Calculated properties

Ag2CdSiTe2Se2 (C2), (100) surface | r²SCAN+rVV10 (remark: may be polar) | specific surface energy 0.80 J/m^2
AlN (F-43m), (331) surface | r2SCAN (remark: may be polar) | specific surface energy 3.30 J/m^2
HoZn3 (Pnma), (100) surface, terminated by Zn over Zn | r2SCAN | specific surface energy 1.46 J/m^2
Ca2NiRh4B4 (Fmmm), (021) surface, no spin | r2SCAN | specific surface energy 1.92 J/m^2
Nb12GaGe3 (Fm-3), (210) surface | r2SCAN | specific surface energy 2.11 J/m^2
EuCuP (P63/mmc), (0001) surface, terminated by half a plane of Eu over CuP | r2SCAN | specific surface energy 1.24 J/m^2
NiSnTe (Pmn21), (010) surface, terminated by Te over Ni | r2SCAN | specific surface energy 0.63 J/m^2
iron monoboride (FeB) (Cmcm), (111) surface, terminated by B over Fe | r2SCAN | specific surface energy 2.17 J/m^2
Hf3Fe8Ga (R3m), (10-11) surface | r2SCAN | specific surface energy 2.31 J/m^2
ScMn6Sn6 (P6/mmm), (10-11) surface, ending in 2 Sn over 3 Mn | r2SCAN | specific surface energy 0.95 J/m^2
Ag2AuGe2Si3P6 (I-42m), (312) surface | r2SCAN (remark: may be polar) | specific surface energy 1.06 J/m^2
low-temperature phase MnBi (P63/mmc), (11-23) surface | r2SCAN | specific surface energy 0.65 J/m^2
SrPdCu (Imma), (211) surface | r2SCAN | specific surface energy 0.75 J/m^2
GdScO3 (Pnma), (121) surface | r2SCAN | specific surface energy 1.34 J/m^2
CaLa2Si2S2 (R-3m), (10-14) surface | r2SCAN | specific surface energy 0.78 J/m^2
YRhGe (Pnma), (110) surface, 3.6 Å film | r2SCAN | specific surface energy 1.58 J/m^2